Computed values

Q: What does HSE06 give for trigonal CGe2Si5 (P3m1)?
A: The cell volume (Z = 1) is 147.0 Å³.